* intermetallic Ba8Ag2In3 in Cmmm: DFT (r2SCAN) resistivity times mean free path along worst axis 52.8 ×10⁻¹⁶ Ω m², spin polarisation of current 13 %
* Ta2GaC MAX phase in P63/mmc: DFT (r2SCAN) resistivity times mean free path along worst axis 34.1 ×10⁻¹⁶ Ω m²
* palladium bismuth phosphide (Pd8BiP2) in C2/m: DFT (r2SCAN) resistivity times mean free path along worst axis 22.6 ×10⁻¹⁶ Ω m²
* intermetallic Sr2AgIn2 in C2/m: DFT (r2SCAN) resistivity times mean free path along worst axis 52.1 ×10⁻¹⁶ Ω m²
* intermetallic ScGa6Al in P4/mmm: DFT (r2SCAN) resistivity times mean free path along worst axis 10.5 ×10⁻¹⁶ Ω m²
* barium iridium silicide (BaIrSi) in Cmce: DFT (r2SCAN) resistivity times mean free path along worst axis 156 ×10⁻¹⁶ Ω m²
* intermetallic Zr2Co2Pd in P4/mbm: DFT (r2SCAN) resistivity times mean free path along worst axis 21.0 ×10⁻¹⁶ Ω m²
* intermetallic TiTa5Fe6 in Immm: DFT (r2SCAN) resistivity times mean free path along worst axis 11.6 ×10⁻¹⁶ Ω m², spin polarisation of current 49 %
* platinum silver boride (Pt2AgB) in R-3m: DFT (r2SCAN) resistivity times mean free path along worst axis 19.4 ×10⁻¹⁶ Ω m²
* intermetallic Sc2Mg3Ni2 in Cmmm: DFT (r2SCAN) resistivity times mean free path along worst axis 16.2 ×10⁻¹⁶ Ω m²
* YCoGe3 in Cmmm: DFT (r2SCAN) resistivity times mean free path along worst axis 25.1 ×10⁻¹⁶ Ω m²
* ordered MnGa0.5Al0.5 in Pmmm: DFT (r2SCAN) resistivity times mean free path along worst axis 30.8 ×10⁻¹⁶ Ω m²
* lanthanum vanadium nitride (La2V2N5) in C2/m: DFT (r2SCAN) resistivity times mean free path along worst axis 69.8 ×10⁻¹⁶ Ω m²
* intermetallic TiFe6Al6 in Immm: DFT (r2SCAN) resistivity times mean free path along worst axis 38.7 ×10⁻¹⁶ Ω m², spin polarisation of current 0.0 %
* strontium palladium platinum arsenide (Sr2PdPt4As3) in P-4m2: DFT (r2SCAN) resistivity times mean free path along worst axis 28.2 ×10⁻¹⁶ Ω m²
* BaAgAu4In2 in R-3m: DFT (r2SCAN) resistivity times mean free path along worst axis 57.3 ×10⁻¹⁶ Ω m²